Simulation summary

Formula, Space group, Case, Theory, Remark, Result
orthorhombic Se, C222_1, electrons, r2SCAN+SOC, -, Seebeck coefficient α for a doping density of 1e+18/cm³ at 900 K -769 μV/K; Seebeck coefficient α for a doping density of 1e+19/cm³ at 900 K -575 μV/K; Seebeck coefficient α for a doping density of 1e+20/cm³ at 900 K -378 μV/K; Seebeck coefficient α for a doping density of 1e+21/cm³ at 900 K -191 μV/K
CsRb3N6I2, P4, -, DFT (r2SCAN), -, electron effective mass m* 0.71 m0
rhombohedral AlBSb2, R3m, -, hybrid DFT (HSE06), doubtful, theoretical minimum vertical band gap 0.411 eV
tetragonal strontium magnesium aluminum germanide (SrMg2AlGe), I4mm, in the unit cell of SrMg2SnGe, DFT (r2SCAN), -, mean nearest-neighbour distance 2.881 Å; Al-site bond length averaged over the 5 nearest neighbours 2.855 Å